According to r²SCAN+U, Ba₂CuO₃ in Immm (remark: without LO-TO splitting) has a top optical phonon of 441 cm-1. According to DFT-HSE06, K₂Cm₂Ti₃O₁₀ in I4/mmm has a theoretical least direct gap of 3.46 eV and a theoretical band gap with spin-orbit coupling of 3.25 eV.